Computed values

With r2SCAN+rVV10, we obtain for TbSn3Bi5 [No. 129] a unit cell volume of 574.9 Å³ and a number of atoms in the cell of 18.

Calculations on h-WO3 [No. 191] with PET-OMAD-S (machine-learned potential) yield a cell volume V (12 atoms) of 180.6 Å³.

With rVV10, we obtain for SnMoS4 [No. 10] a unit cell volume of 129.2 Å³ and a number of atoms in the cell of 6.

With r2SCAN+SOC, we obtain for TaPtSi [No. 11] a cell volume V of 92.37 Å³ and a number of atoms in the cell of 6.